Computed values

formula; space group; case; functional; remark; defect formation enthalpy ΔHf [eV]
monoclinic Ti4Nb3N7; #12; neutral vacant N site (site 2 of 4), relative to the pure elements, supercell of 42 atoms; DFT-HSE06; doubtful: it includes the strain energy of another functional's geometry; 2.18